Computed values

crystal & symmetry & case & functional & electronic heat capacity coefficient γ [mJ/(mol K²)] \\
\hline
TaFe4Al3 & P4/mmm & (110) surface, 6.2 Å film & PBEsol+DMFT & 129.44 \\
chromium silicide (Cr$_{3}$Si) & Fm$\bar{3}$m & [001] axis strained uniaxially by +1.6% & PBEsol+DMFT & 16.852 \\
Ba2NiLi & R3m & - & PBEsol+DMFT & 17.964 \\
L21 TiFe$_{2}$Sn & - & strained +5.4% in shear between [001] and [110] & PBEsol+DMFT & 1.428 \\
barium molybdenum tungsten oxide (BaMoWO$_{6}$) & P$\bar{3}$1m & - & PBEsol+DMFT & 26.523 \\
chromium indium phosphide (Cr$_{6}$InP) & Pm$\bar{3}$ & - & PBEsol+DMFT & 15.392 \\
titanium aluminum carbide (Ti$_{2}$Al$_{2}$C$_{3}$) & C2/m & in the Hf$_{2}$Al$_{2}$C$_{3}$ lattice & PBEsol+DMFT & 9.457 \\
Co$_{7}$Rh intermetallic & I4/mmm & - & PBEsol+DMFT & 380.40 \\
Hf$_{6}$CrSn$_{2}$ intermetallic & P$\bar{6}$2m & - & PBEsol+DMFT & 21.861 \\
NbTaSnSe6 & P3m1 & - & PBEsol+DMFT & 13.617 \\
zirconium ruthenium telluride (Zr$_{6}$RuTe$_{2}$) & P$\bar{6}$2m & - & PBEsol+DMFT & 15.489 \\
Sr$_{2}$Ni$_{2}$As$_{2}$N & C2/m & [001] axis strained uniaxially by +2% & PBEsol+DMFT & 11.767 \\
Co3CuNi4 & P2/m & - & PBEsol+DMFT & 163.12 \\
SnTiSSe$_{3}$ & Pm & - & PBEsol+DMFT & 3.144 \\
NbNS & Immm & - & PBEsol+DMFT & 2.634 \\
CrAl$_{3}$Ga intermetallic & R$\bar{3}$m & - & PBEsol+DMFT & 0.580 \\
MoSn2S4Se2 & P-3m1 & - & PBEsol+DMFT & 11.421 \\
MoRu$_{2}$Co intermetallic & P$\bar{6}$m2 & (11$\bar{2}$0) surface plane, film thickness 5.4 Å & PBEsol+DMFT & 50.56 \\
La2Cu2Se5 & P42/m & - & PBEsol+DMFT & 9.234 \\
titanium molybdenum nitride (TiMoN) & P4/nmm & - & PBEsol+DMFT & 3.936 \\
Ta2Ir5Co & Amm2 & - & PBEsol+DMFT & 9.248 \\
cobalt palladium antimonide (CoPdSb$_{2}$) & P$\bar{3}$m1 & (10$\bar{1}$0) surface plane, film thickness 10.3 Å & PBEsol+DMFT & 5.308 \\
Pt$_{3}$Ni$_{2}$Al intermetallic & Cmmm & - & PBEsol+DMFT & 30.768 \\
barium cobalt copper nitride (Ba$_{2}$CoCuN) & P4/mmm & - & PBEsol+DMFT & 19.605 \\